ZrAl7 in Fm-3m; GGA-PBEsol (remark: without LO-TO splitting); highest phonon wavenumber at q = 0 (without LO–TO splitting): 341 cm-1
palladium disulfide in C2/m, 600 K; r2SCAN+rVV10; single-grain lattice thermal conductivity κl (a axis, 100 nm grain): 0.43 W m-1 K-1; κL ∥ b (within one 100 nm grain): 12 W m-1 K-1; lattice thermal conductivity along the c axis within a single 100 nm grain: 4.9 W m-1 K-1
Y2CrS4(010) surface in Pca21, terminated by S (out of YCrS3), with YCrS2 (out of YCrS3) and Y beneath, from the bulk band edges; HSE; surface EA: 4.32 eV
CsRbIn2O2 in Cm; DFT-LDA; lowest zone-center optical phonon frequency (negative if imaginary): 54.57 cm-1